Simulation summary

BeHgS₂ [R3m, no. 160] | PBEsol (remark: doubtful) | relative permittivity ε_r (electronic contribution, averaged over directions): 7.810 | long-wavelength index of refraction (isotropic average): 2.795
Cu2InGaO4 [R-3m] | PBEsol (remark: doubtful) | relative permittivity ε_r (electronic contribution, averaged over directions): 5.729 | lattice thermal conductivity at room temperature, averaged over x, y and z: 11.86 W/m-K | κ_L perpendicular to c at room temperature: 9.947 W/m-K | phonon thermal conductivity along the c-axis at room temperature: 15.69 W/m-K | direction-averaged lattice contribution to the thermal conductivity at room temperature with every element isotopically pure: 12.01 W/m-K | long-wavelength index of refraction (isotropic average): 2.394
ordered LiTa₀.₅Nb₀.₅O₃ [R-3, no. 148] | PBEsol | relative permittivity ε_r (electronic contribution, averaged over directions): 5.906 | long-wavelength index of refraction (isotropic average): 2.430 | linear birefringence (e-ray index minus o-ray index): 0.110
ordered Sc₀.₅In₀.₅N [P4/mmm, no. 123], -3% biaxial strain in the (001) plane | PBEsol (remark: doubtful) | relative permittivity ε_r (electronic contribution, averaged over directions): 10.72 | lattice thermal conductivity at room temperature, averaged over x, y and z: 18.46 W/m-K | κ_L perpendicular to c at room temperature: 22.41 W/m-K | phonon thermal conductivity along the c-axis at room temperature: 10.56 W/m-K | direction-averaged lattice contribution to the thermal conductivity at room temperature with every element isotopically pure: 18.48 W/m-K | long-wavelength index of refraction (isotropic average): 3.274
NaSbSr [P-62m, no. 189] | PBEsol (remark: doubtful) | relative permittivity ε_r (electronic contribution, averaged over directions): 9.776 | lattice thermal conductivity at room temperature, averaged over x, y and z: 2.314 W/m-K | κ_L perpendicular to c at room temperature: 2.091 W/m-K | phonon thermal conductivity along the c-axis at room temperature: 2.760 W/m-K | direction-averaged lattice contribution to the thermal conductivity at room temperature with every element isotopically pure: 2.323 W/m-K | long-wavelength index of refraction (isotropic average): 3.127
Pb₃SrTe₄ [Pm-3m, no. 221] | PBEsol (remark: doubtful) | relative permittivity ε_r (electronic contribution, averaged over directions): 21.83 | long-wavelength index of refraction (isotropic average): 4.673
Na8SO3 [Pm-3m] | PBEsol | relative permittivity ε_r (electronic contribution, averaged over directions): 3.454 | long-wavelength index of refraction (isotropic average): 1.859 | linear birefringence (e-ray index minus o-ray index): 0.000
TiO2 [P42/nmc] | PBE | relative permittivity ε_r (electronic contribution, averaged over directions): 7.861 | long-wavelength index of refraction (isotropic average): 2.804 | linear birefringence (e-ray index minus o-ray index): -0.479 [observed: TiO2 (anatase, I41/amd): refractive index = 2.5612 (at 589.3 nm); TiO2 (phase not stated): size of the birefringence = 0.287 (single crystal); TiO2 (rutile, P42/mnm): electronic permittivity = 7.3 (square of refractive index)]
AlInN2 [R-3m], +2.25% uniaxial strain along [0001] | PBEsol | relative permittivity ε_r (electronic contribution, averaged over directions): 7.429
BInN₂ [P-4m2, no. 115] | PBEsol (remark: doubtful) | relative permittivity ε_r (electronic contribution, averaged over directions): 8.102 | long-wavelength index of refraction (isotropic average): 2.846
ScTaO4 [Cmmm] | PBEsol | relative permittivity ε_r (electronic contribution, averaged over directions): 5.354 | long-wavelength index of refraction (isotropic average): 2.314
Li₈OTe₃ [Pm-3m, no. 221] | PBEsol | relative permittivity ε_r (electronic contribution, averaged over directions): 5.102 | long-wavelength index of refraction (isotropic average): 2.259 | linear birefringence (e-ray index minus o-ray index): 0.000
C (carbon) [Fd-3m, no. 227] | PBEsol | relative permittivity ε_r (electronic contribution, averaged over directions): 5.873 | lattice thermal conductivity at room temperature, averaged over x, y and z: 2359 W/m-K | direction-averaged lattice contribution to the thermal conductivity at room temperature with every element isotopically pure: 3265 W/m-K | long-wavelength index of refraction (isotropic average): 2.424 | linear birefringence (e-ray index minus o-ray index): 0.000 [observed: electronic permittivity = 5.7 (diamond, from n squared), thermal conductivity = 2000 W/(m K) (diamond), refractive index = 2.42 (diamond, visible light); C (graphite, P63/mmc): size of the birefringence = 0.5 (single crystal)]
B₄N₃P [P-43m, no. 215] | PBEsol | relative permittivity ε_r (electronic contribution, averaged over directions): 6.170 | lattice thermal conductivity at room temperature, averaged over x, y and z: 139.4 W/m-K | direction-averaged lattice contribution to the thermal conductivity at room temperature with every element isotopically pure: 156.4 W/m-K | long-wavelength index of refraction (isotropic average): 2.484 | linear birefringence (e-ray index minus o-ray index): 0.000
AgTaO3 [R-3c] | PBEsol | relative permittivity ε_r (electronic contribution, averaged over directions): 7.008 | long-wavelength index of refraction (isotropic average): 2.647
ordered Cd₀.₂₅Zn₀.₇₅Se [P-43m, no. 215] | PBEsol (remark: doubtful) | relative permittivity ε_r (electronic contribution, averaged over directions): 7.848 | long-wavelength index of refraction (isotropic average): 2.801